With vdW-DF3-opt1, we obtain for RbPbSbBr$_6$ (space group P312) a volume of the unit cell (Z = 1) of 342.9 Å³. Calculations on KBeAs (space group P213) with r2SCAN+rVV10 yield a unit cell volume (Z = 4) of 260.3 Å³. Calculations on europium silicide (EuSi$_3$) (space group I-4m2) with DFT (r2SCAN) yield a unit cell volume of 163.7 Å³ and a number of formula units Z of 2. Calculations on HfZrO4 (space group Pc) with SevenNet-0 (machine-learned potential) yield a conventional cell volume of 143.0 Å³ and a number of atoms in the cell of 12. Calculations on tantalum iridium nickel silicide (Ta$_2$IrNiSi$_4$) (space group Pm) with DFT (r2SCAN) yield a unit-cell volume (8 atoms) of 115.1 Å³. Calculations on cobalt palladium zirconium silicide (CoPdZrSi$_2$) (space group F222) with hybrid DFT (HSE06) yield a unit cell volume of 286.7 Å³, a number of formula units Z of 4 and a volume per atom of 14.33 Å³. With SevenNet-0 (machine-learned potential), we obtain for Sc2TaNbO8 (space group I-4) a unit cell volume of 272.0 Å³ and a number of formula units Z of 2. With MACE-MPA-0 (machine-learned potential), we obtain for tin zinc oxide (SnZnO$_2$) (space group P-6m2) a unit cell volume of 60.42 Å³ and a number of formula units Z of 1.